1. TlMnInBr6 in P-31c: r2SCAN+U+rVV10 energy above the convex hull 31 meV atom⁻¹, theoretical density 4.80 g/cm^3, SOC-corrected formation energy -1.038 eV/atom